Computed values

Formula & Space group & Theory & Remark & Result \\
\hline
C$_{11}$H$_{9}$CuN$_{2}$O$_{6}$P & P$\bar{1}$ & r2SCAN+rVV10 & - & C$_{45}$ -1.3 GPa; C$_{46}$ -0.4 GPa; C$_{56}$ 2.8 GPa \\
AgInTeSe & Cc & r2SCAN+rVV10 & - & C$_{11}$ 68.7 GPa; C$_{12}$ 32.5 GPa; C$_{13}$ 43.3 GPa; C$_{22}$ 70.5 GPa; C$_{23}$ 44.2 GPa; C$_{33}$ 58.5 GPa \\
TiTa$_{2}$Nb$_{6}$ & C2/m & DFT (r2SCAN) & - & C$_{11}$ 222 GPa; C$_{12}$ 146 GPa; C$_{13}$ 154 GPa; C$_{22}$ 221 GPa; C$_{23}$ 151 GPa; C$_{33}$ 214 GPa \\
Ti4VGe3 & I4/mcm & DFT (r2SCAN) & - & C$_{11}$ 295 GPa; C$_{12}$ 100 GPa; C$_{13}$ 65.6 GPa; C$_{33}$ 260 GPa; C$_{44}$ 62.6 GPa; C$_{66}$ 120 GPa \\
Ta$_{2}$PtSe$_{2}$S$_{4}$ & C2/m & r2SCAN+rVV10 & - & C$_{11}$ 41.1 GPa; C$_{12}$ 10.8 GPa; C$_{13}$ 15.9 GPa; C$_{22}$ 187 GPa; C$_{23}$ 31.0 GPa; C$_{33}$ 175 GPa \\
MgZr$_{4}$Zn$_{3}$ & P4/mmm & DFT (r2SCAN) & - & C$_{11}$ 181 GPa; C$_{12}$ 38.0 GPa; C$_{13}$ 86.5 GPa; C$_{33}$ 129 GPa; C$_{44}$ 73.2 GPa; C$_{66}$ 23.0 GPa \\
Zr$_{4}$Zn$_{2}$S & C2/m & DFT (r2SCAN) & - & C$_{46}$ 17.8 GPa \\
KRuTeO6 & P312 & DFT (r2SCAN) & - & C$_{11}$ 181 GPa; C$_{12}$ 92.3 GPa; C$_{13}$ 21.8 GPa; C$_{33}$ 46.4 GPa; C$_{44}$ 16.1 GPa; C$_{15}$ -5.9 GPa \\
CuSbSe$_{3}$ & Cmc2$_{1}$ & r2SCAN+rVV10 & elastically unstable & C$_{11}$ 56.5 GPa; C$_{12}$ 30.6 GPa; C$_{13}$ 46.5 GPa; C$_{22}$ 49.7 GPa; C$_{23}$ 14.9 GPa; C$_{33}$ 87.5 GPa \\
MgIrAl & P-62m & DFT (r2SCAN) & - & C$_{11}$ 180 GPa; C$_{12}$ 107 GPa; C$_{13}$ 107 GPa; C$_{33}$ 174 GPa; C$_{44}$ 54.0 GPa \\
SrB$_{2}$S$_{4}$ & R$\bar{3}$ & DFT (r2SCAN) & - & C$_{11}$ 78.4 GPa; C$_{12}$ 37.1 GPa; C$_{13}$ 11.7 GPa; C$_{33}$ 28.6 GPa; C$_{44}$ 4.2 GPa; C$_{14}$ -2.2 GPa \\
Mg$_{3}$RhCu$_{2}$ & P4/mmm & DFT (r2SCAN) & - & C$_{11}$ 131 GPa; C$_{12}$ 70.0 GPa; C$_{13}$ 73.0 GPa; C$_{33}$ 109 GPa; C$_{44}$ 69.0 GPa; C$_{66}$ 73.7 GPa \\
La$_{5}$In$_{2}$Ge & Pbam & DFT (r2SCAN) & - & C$_{11}$ 50.6 GPa; C$_{12}$ 21.3 GPa; C$_{13}$ 40.0 GPa; C$_{22}$ 78.8 GPa; C$_{23}$ 34.9 GPa; C$_{33}$ 93.3 GPa \\
Cu$_{2}$Ag$_{2}$Zn$_{3}$ & C2/m & DFT (r2SCAN) & - & C$_{46}$ -2.6 GPa \\
LiBa$_{3}$Os$_{2}$O$_{9}$ & P6$_{3}$/mmc & DFT (r2SCAN) & - & C$_{11}$ 142 GPa; C$_{12}$ 81.1 GPa; C$_{13}$ 51.0 GPa; C$_{33}$ 194 GPa; C$_{44}$ 33.3 GPa \\
La$_{3}$NbO$_{4}$Se$_{2}$F$_{2}$ & Pnma & DFT (r2SCAN) & - & C$_{11}$ 172 GPa; C$_{12}$ 72.3 GPa; C$_{13}$ 62.3 GPa; C$_{22}$ 218 GPa; C$_{23}$ 70.0 GPa; C$_{33}$ 142 GPa \\
La$_{4}$Pd$_{3}$Si & Pmm2 & DFT (r2SCAN) & - & C$_{11}$ 100 GPa; C$_{12}$ 59.6 GPa; C$_{13}$ 53.3 GPa; C$_{22}$ 85.6 GPa; C$_{23}$ 60.0 GPa; C$_{33}$ 76.3 GPa \\
Y$_{2}$CuGa$_{3}$ & Pmm2 & DFT (r2SCAN) & - & C$_{11}$ 89.2 GPa; C$_{12}$ 61.0 GPa; C$_{13}$ 56.1 GPa; C$_{22}$ 181 GPa; C$_{23}$ 48.1 GPa; C$_{33}$ 189 GPa \\
Sc$_{4}$HfN$_{4}$ & I4/m & DFT (r2SCAN) & - & C$_{16}$ -10.7 GPa \\
La2C2Te & C2/c & DFT (r2SCAN) & - & C$_{46}$ -19.9 GPa \\
Fe10O11 & P-1 & r2SCAN+U & - & C$_{11}$ 257 GPa; C$_{12}$ 123 GPa; C$_{13}$ 124 GPa; C$_{22}$ 279 GPa; C$_{23}$ 120 GPa; C$_{33}$ 244 GPa \\
GdAg2 & I4/mmm & DFT (r2SCAN) & - & C$_{11}$ 95.8 GPa; C$_{12}$ 66.7 GPa; C$_{13}$ 65.3 GPa; C$_{33}$ 130 GPa; C$_{44}$ 28.2 GPa; C$_{66}$ 58.2 GPa \\
LaMnN$_{3}$ & P$\bar{1}$ & DFT (r2SCAN) & - & C$_{45}$ 1.4 GPa; C$_{46}$ -0.9 GPa; C$_{56}$ -3.7 GPa \\
BaHgS2 & Pmc21 & r2SCAN+rVV10 and r2SCAN & - & C$_{11}$ 72.7 GPa; C$_{12}$ 30.0 GPa; C$_{13}$ 26.3 GPa; C$_{22}$ 64.1 GPa; C$_{23}$ 33.1 GPa; C$_{33}$ 66.9 GPa \\